crystal	symmetry	functional	result
GdZn3	Pm-3m	DFT (r2SCAN)	unit cell volume 77.60 Å³; number of atoms in the cell 4
KLiBe2As2	P-3m1	PET-MAD-S 1.6 (machine-learned potential)	unit cell volume 114.3 Å³; number of formula units Z 1; volume per atom 19.05 Å³
Nb5V2	R-3m	DFT (LDA)	unit cell volume (hexagonal axes, Z = 3) 333.2 Å³; volume per atom 15.87 Å³
PrCo4P12	Im-3	DFT (PBE)	unit cell volume (34 atoms) 478.7 Å³; volume per atom 14.08 Å³